Calculated properties

DFT (LDA) predicts that Y2InN3 (P-3m1) has a cell volume V (6 atoms) of 79.62 Å³. DFT-PBEsol predicts that Ga5AlBi6 (P3m1) has a unit-cell volume of 380.9 Å³ and a number of formula units Z of 1. PET-OMat-S (machine-learned potential) gives Ga2Al2PAs3 (Cm) a cell volume of 367.0 Å³, a number of formula units Z of 2 and a volume per atom of 22.93 Å³. hybrid DFT (HSE06) predicts that magnesium orthotitanate (C2/m) has a cell volume of 161.4 Å³ and a number of atoms in the cell of 14. SevenNet-l3i5 (machine-learned potential) predicts that VTi5ZrN7 (R3m) has a cell volume V (hexagonal axes) of 411.9 Å³ and a number of formula units Z of 3. r2SCAN+D4 predicts that BaLaCuSe4 (I4mm) has a unit-cell volume (14 atoms) of 352.3 Å³. rVV10 gives Ge2SeS (Pm) a volume of the unit cell of 93.64 Å³, a number of formula units Z of 1 and a volume per atom of 23.41 Å³. DFT-PBEsol gives MgGa2Se4 (P-42m) a unit cell volume (7 atoms) of 173.9 Å³. DFT (r2SCAN) predicts that MgZr3Pd12 (P4/mmm) has a volume of the conventional unit cell of 253.1 Å³ and a number of formula units Z of 1. hybrid DFT (HSE06) gives half-Heusler ScAuSn (F-43m) a unit cell volume of 269.7 Å³ and a number of formula units Z of 4. hybrid DFT (HSE06) predicts that sodium magnesium fluoride (Pm-3m) has a unit cell volume (Z = 1) of 59.65 Å³. HSE06+D3 predicts that GdCOB (Cm) has a unit cell volume (Z = 2) of 439.9 Å³. DFT (r2SCAN) gives SrAu2GaSn (P4/nmm) a volume of the unit cell (Z = 2) of 232.0 Å³ and a volume per atom of 23.20 Å³. DFT-PBE predicts that cubic tungsten trioxide has a unit-cell volume of 56.35 Å³ and a number of formula units Z of 1. DFT (r2SCAN) predicts that NiPd4Cu5 (P4/mmm) has a conventional cell volume of 128.0 Å³ and a number of atoms in the cell of 10. DFT (r2SCAN) predicts that LiYPdSn (F-43m) has a unit-cell volume (16 atoms) of 302.8 Å³. hybrid DFT (HSE06) predicts that V7Ge (Pm-3) has a volume of the unit cell (8 atoms) of 104.9 Å³ and a volume per atom of 13.11 Å³. SevenNet-l3i5 (machine-learned potential) gives ordered Zr0.25Hf0.75Si0.5Ge0.5 (Pm) a unit-cell volume (8 atoms) of 144.1 Å³ and a volume per atom of 18.01 Å³. PBE+U predicts that inverse spinel cobalt orthotitanate (Imma) has a volume of the unit cell of 308.6 Å³ and a number of formula units Z of 4. DFT-PBEsol predicts that BaPtSbGe2 (Fmm2) has a unit cell volume of 460.9 Å³, a number of atoms in the cell of 20 and a volume per atom of 23.04 Å³. r2SCAN+U predicts that TlFeO2 (P21) has a cell volume (24 atoms) of 434.9 Å³. DFT (r2SCAN) predicts that KTlGeTe5 (I4/mcm) has a volume of the conventional unit cell (32 atoms) of 1092 Å³. r2SCAN+rVV10 predicts that Hg7Cd24MoTe32 (P-42m) has a volume of the conventional unit cell (Z = 1) of 2211 Å³. DFT (r2SCAN) predicts that W4CoB3 (I4/mcm) has a conventional cell volume (32 atoms) of 352.6 Å³.